Simulation summary

Mn3CuRbS4 in Cmme by r2SCAN => cell volume 888.8 Å³, number of formula units Z 4
SrI2 in Pnma by r²SCAN+rVV10 => cell volume (12 atoms) 507.7 Å³
Nb2V4N3 in C2 by N12 => cell volume 201.1 Å³, number of atoms in the cell 18
W(PO4)N in Cmc21 by PBEsol => cell volume (Z = 4) 403.5 Å³
V5Nb in C2/m by PBEsol => cell volume 164.9 Å³, number of formula units Z 2
Al4SiC4 in P63mc by HSE06 => cell volume 200.7 Å³, number of atoms in the cell 18
TiZr2Hf3N6 in Cm by PBE => cell volume (24 atoms) 276.9 Å³
Mn3Li in Fm-3m by r2SCAN => cell volume 234.2 Å³, number of atoms in the cell 16